DFT results

Task: estimate the r²SCAN result for ordered Hg0.5Zn0.5S (Pmn2_1) (remark: signs depend on the cell's orientation).
Answer: linear EO (Pockels) coefficient r51 -9.22 pm/V, linear EO (Pockels) coefficient r13 -7.26 pm/V, linear EO (Pockels) coefficient r23 6.56 pm/V, linear EO (Pockels) coefficient r42 5.40 pm/V and linear EO (Pockels) coefficient r33 0.66 pm/V

Q: What does r²SCAN give for NaYCu2P2 (P-3m1)?
A: The Cu-site Vzz is 9.61 ×10²¹ V/m², the (Vxx − Vyy)/Vzz at the Cu site is 0.00, the Cu quadrupolar coupling constant CQ (absolute value) is 51.1 MHz, the frequency of the uppermost Cu NQR line is 25.6 MHz, the P-site Vzz is -0.93 ×10²¹ V/m² and the (Vxx − Vyy)/Vzz at the P site is 0.00.

Q: What does r²SCAN give for a crystalline IrOs electrode on Al2O3, interfacial oxygen 4.5 nm⁻² (remark: a learned potential made the glass)?
A: The vacuum work function of the electrode cleaved from the insulator is 6.066 eV and the work of adhesion Wad for rigid separation is 1.666 J m⁻².

Task: estimate the r²SCAN result for MnNiRhGa (F-43m).
Answer: optical dielectric constant (real part, 633 nm) -0.49 and dielectric loss factor ε″ at 633 nm wavelength 17

Task: estimate the r²SCAN result for Ta5Nb2Mn (Pbam).
Answer: E_f 0.0 eV per atom

Q: What does r²SCAN give for B13N2 (C2/m)?
A: The magnetic moment per atom is 0.0 μB/atom.

Q: What does GGA-PBEsol give for TaGe2 (tantalum digermanide) (P6_222)?
A: The DOS within ~0.2 eV of EF is 0.371 states/eV per atom.

Task: estimate the r²SCAN result for Ti2BN (Cmcm).
Answer: elastic tensor component C44 154 GPa, elastic tensor component C55 213 GPa and elastic tensor component C66 147 GPa

Task: estimate the r²SCAN+U result for DyFeO3 (Pnma).
Answer: occupation n_5d per Dy atom 1.2, VBM-referenced center of mass of the occupied Dy 5d partial DOS -3.13 eV, occupation n_3d per Fe atom 5.7, VBM-referenced center of mass of the occupied Fe 3d partial DOS -5.44 eV, occupation n_2p per O atom 5.0 and VBM-referenced center of mass of the occupied O 2p partial DOS -2.51 eV

Q: What does r²SCAN give for Ta4NbRu (P4/mmm)?
A: The bare conduction-electron plasma energy Ep is 6.02 eV, the minimum unscreened ħω_p over polarizations is 4.10 eV, the lowest plasmon excitation energy is 22.44 eV, the plasmonic figure of merit −ε′/ε″ at 633 nm is 0.21, the opaque-surface solar absorptance α_sol is 35 % and the visible light transmittance of a 10 nm film is 19 %.

Task: estimate the r²SCAN result for a substitutional indium impurity at the silicon site (InSi) (next to 1 Ge, 4 Si and 5 W) in W3GeSi5 (Fmm2) (site fraction 1/15).
Answer: DOS within ~0.4 eV of EF 0.194 states/eV per atom

Task: estimate the WC result for B4BiAsSb2 (Amm2) ((001) in-plane biaxial strain of +1.6%).
Answer: calculated lowest direct band-gap energy E_dir 0.267 eV

Task: estimate the r²SCAN result for a neutral missing zinc atom (VZn) in Ti2Ir9Zn (P4/mmm) (Zn-rich limit).
Answer: unrelaxed defect formation energy 2.44 eV and change in net magnetic moment 0.0 Bohr magnetons

Task: estimate the r²SCAN + spin-orbit coupling result for Ca2Pt3O8 (R-3m) (remark: The undoped crystal's own electrons and holes change the coefficient by 10 μV/K or more up to 10¹⁸ per cm³ at 900 K, and the second set's often at heavier doping and lower temperature too. Those values hang on the gap, and on giving electrons and holes the same relaxation time. r2SCAN usually makes a gap too narrow. HSE06 gives these bands a gap of 2.98 eV).
Answer: undoped Seebeck coefficient at 900 K in the density-of-states scattering model -279 μV/K

Q: What does SCAN+rVV10 give for BaPt2As2 (I4/mmm)?
A: The calculated bandgap is 0.0 eV.

Q: What does r²SCAN give for CaMgZn (Pnma)?
A: The Drude plasma energy ħΩ_p is 4.42 eV, the rms Fermi velocity ⟨v_F²⟩^(1/2) is 5.77 ×10⁵ m/s, the resistivity–mean free path product (ρλ) is 15.6 ×10⁻¹⁶ Ω m², the lowest Drude plasma frequency is 3.82 eV, the maximum plasma frequency is 5.41 eV and the figure of merit ρλ along the optimal transport axis is 11.0 ×10⁻¹⁶ Ω m².